r2SCAN predicts that Sc3PdAl2 (space group P4/mmm) has a Vzz(Pd) of -4.12 ×10²¹ V/m², an asymmetry parameter of the electric field gradient at Pd of 0.00, a Pd quadrupolar coupling constant CQ (absolute value) of 65.7 MHz, a highest ν_NQR(Pd) of 19.7 MHz, a Vzz(Al) of -0.10 ×10²¹ V/m² and an asymmetry parameter of the electric field gradient at Al of 0.00. r2SCAN gives YNi2Rh3 (space group P6/mmm) a Vzz(Rh) of 1.58 ×10²¹ V/m² and an asymmetry parameter of the electric field gradient at Rh of 0.67. r²SCAN+rVV10 predicts that C8H20Cu3N2O14P4 (space group P-1) has a Vzz(N) of -3.00 ×10²¹ V/m², an asymmetry parameter of the electric field gradient at N of 0.88, a N quadrupolar coupling constant CQ (absolute value) of 1.48 MHz and a highest ν_NQR(N) of 1.44 MHz. r2SCAN gives NbPd12In3 (space group P4/mmm) a Vzz(Nb) of 0.42 ×10²¹ V/m², an asymmetry parameter of the electric field gradient at Nb of 0.00, a Nb quadrupolar coupling constant CQ (absolute value) of 3.23 MHz and a highest ν_NQR(Nb) of 0.539 MHz.